Computed values

RbSnInBr4Cl2 in C2
functional: vdW-DF-cx
cell volume V: 650.1 Å³
number of atoms in the cell: 18

trigonal WMnNaBr<sub>6</sub> in P312
functional: r²SCAN+U
unit cell volume (Z = 1): 262.3 Å³

NaCuP in P63/mmc
functional: r²SCAN+rVV10
cell volume V: 109.6 Å³
number of atoms in the cell: 6

Hf2TiC3 in P-3m1
functional: PET-MAD-S 1.6 (machine-learned potential)
unit-cell volume: 70.53 Å³
number of formula units Z: 1

rhombohedral Sr<sub>2</sub>NBr in R-3m
functional: r²SCAN+rVV10
unit cell volume (hexagonal axes): 289.7 Å³
number of atoms in the cell: 12

monoclinic SnHgAg<sub>2</sub>S<sub>2</sub>Se<sub>2</sub> in C2
functional: rev-vdW-DF2
unit cell volume: 422.1 Å³
number of atoms in the cell: 16
volume per atom: 26.38 Å³

tetragonal AlGa<sub>2</sub>MgCa in I-4m2
functional: PBEsol
volume of the conventional unit cell: 205.6 Å³
number of atoms in the cell: 10

PdAl2 in Fm-3m
functional: MS-B86bl
unit-cell volume: 207.3 Å³
number of atoms in the cell: 12

B11 CuTi
functional: LDA
unit cell volume: 53.78 Å³
number of formula units Z: 2

monoclinic V<sub>2</sub>CrS<sub>4</sub> in C2/m
functional: r2SCAN
unit cell volume: 229.5 Å³
number of atoms in the cell: 14

tetragonal VB in I4<sub>1</sub>/amd
functional: rSCAN
unit-cell volume (16 atoms): 143.6 Å³

orthorhombic Au<sub>2</sub>Mo in Cmcm
functional: EAM (force field)
volume of the unit cell: 208.1 Å³
number of atoms in the cell: 12
volume per atom: 17.34 Å³

orthorhombic InBa<sub>2</sub>SbSe<sub>5</sub> in Cmc2<sub>1</sub>
functional: r²SCAN+rVV10
volume of the conventional unit cell (36 atoms): 1077 Å³

monoclinic Au<sub>3</sub>LaGe in Cm
functional: r2SCAN
unit-cell volume (Z = 2): 217.3 Å³

orthorhombic HfONH in Pnma
functional: r2SCAN
cell volume (16 atoms): 150.1 Å³

tetragonal NdLiSb<sub>2</sub> in P4/nmm
functional: r²SCAN+rVV10
conventional cell volume (8 atoms): 203.1 Å³

orthorhombic AgCsO<sub>2</sub> in Pmmm
functional: SevenNet-l3i5+D3(BJ) (machine-learned potential)
volume of the unit cell (Z = 1): 79.63 Å³

monoclinic C<sub>5</sub>H<sub>3</sub>Cl<sub>2</sub>HgI<sub>2</sub>P in C2/c
functional: r²SCAN+D3(BJ)+SOC
volume of the unit cell (Z = 8): 2351 Å³
volume per atom: 20.99 Å³

tetragonal Co<sub>2</sub>B in I4/mcm
functional: MACE-MPA-0 (machine-learned potential)
cell volume: 103.5 Å³
number of atoms in the cell: 12

tetragonal Nb<sub>3</sub>Sr<sub>2</sub>Li<sub>2</sub>O<sub>10</sub> in I4/mmm
functional: r2SCAN
unit cell volume (Z = 2): 414.8 Å³
volume per atom: 12.20 Å³

orthorhombic MnLaBaSe<sub>4</sub> in Cmcm
functional: r²SCAN+rVV10
unit cell volume: 749.3 Å³
number of atoms in the cell: 28

Zr3SnC in Cmcm
functional: r2SCAN
volume of the unit cell (Z = 4): 380.6 Å³

cubic SnPtLa in F-43m
functional: PBEsol
cell volume V: 312.6 Å³
number of formula units Z: 4

Ti2Mo3 in R-3m
functional: optB88-vdW
unit cell volume (hexagonal axes, Z = 3): 238.5 Å³